crystal & space group & method & result \\
\hline
Sc$_3$Rh$_4$Sb & R$\bar{3}$m & r2SCAN & average net Bader charge per Sc atom 1.58 e; average net Bader charge per Rh atom -1.19 e; average net Bader charge per Sb atom 0.00 e \\
RbCrCl$_3$ & C2/c & r2SCAN+U+rVV10 & average net Bader charge per Rb atom 0.88 e; average net Bader charge per Cr atom 1.36 e; average net Bader charge per Cl atom -0.75 e \\
HfTiRu & Amm2 & r2SCAN & average net Bader charge per Hf atom 0.88 e; average net Bader charge per Ti atom 0.96 e; average net Bader charge per Ru atom -1.85 e \\
BaN$_2$ & I4/mmm & r2SCAN & average net Bader charge per Ba atom 1.45 e; average net Bader charge per N atom -0.73 e \\
K$_2$CeTeO$_6$ & Fm$\bar{3}$m & r2SCAN & average net Bader charge per K atom 0.85 e; average net Bader charge per Ce atom 2.41 e; average net Bader charge per Te atom 3.44 e; average net Bader charge per O atom -1.26 e \\
Ca$_2$Zn$_5$In & Cmcm & r2SCAN & average net Bader charge per Ca atom 1.37 e; average net Bader charge per Zn atom -0.37 e; average net Bader charge per In atom -0.87 e \\
Rb4CuCd3F12 & I4/mmm & r2SCAN+U & average net Bader charge per Rb atom 0.91 e; average net Bader charge per Cu atom 1.46 e; average net Bader charge per Cd atom 1.49 e; average net Bader charge per F atom -0.80 e \\
CrPd$_6$Pt$_2$ & P$\bar{1}$ & r2SCAN & average net Bader charge per Cr atom 1.12 e; average net Bader charge per Pd atom -0.07 e; average net Bader charge per Pt atom -0.35 e \\
K$_2$CuBr$_4$ & P4/mmm & r2SCAN+U+rVV10 & average net Bader charge per K atom 0.85 e; average net Bader charge per Cu atom 0.75 e; average net Bader charge per Br atom -0.61 e \\
Cs$_2$GaF$_5$ & P4/mmm & r2SCAN & average net Bader charge per Cs atom 0.93 e; average net Bader charge per Ga atom 2.18 e; average net Bader charge per F atom -0.81 e \\
Ba$_2$Ru$_2$Ge$_2$C & C2/m & r2SCAN & average net Bader charge per Ba atom 1.28 e; average net Bader charge per Ru atom -0.30 e; average net Bader charge per Ge atom -0.52 e; average net Bader charge per C atom -0.91 e \\
CrFe$_2$Rh$_3$ & Cmmm & r2SCAN & average net Bader charge per Cr atom 0.89 e; average net Bader charge per Fe atom 0.68 e; average net Bader charge per Rh atom -0.75 e \\
C8H40N4O16P4 & P21/c & r2SCAN+rVV10 & average net Bader charge per C atom 0.26 e; average net Bader charge per H atom 0.28 e; average net Bader charge per P atom 3.87 e; average net Bader charge per O atom -1.52 e; average net Bader charge per N atom -1.14 e \\
Ti$_3$NbCo & C2/m & r2SCAN & average net Bader charge per Ti atom 0.83 e; average net Bader charge per Nb atom -0.93 e; average net Bader charge per Co atom -1.55 e \\
K3Ge(OH)S3·H2O & P-1 & r2SCAN & average net Bader charge per K atom 0.85 e; average net Bader charge per Ge atom 1.66 e; average net Bader charge per O atom -1.28 e; average net Bader charge per H atom 0.58 e; average net Bader charge per S atom -1.12 e \\
LaH(CN$_2$) & P2$_1$/m & r2SCAN & average net Bader charge per La atom 2.08 e; average net Bader charge per C atom 1.74 e; average net Bader charge per N atom -1.61 e; average net Bader charge per H atom -0.60 e \\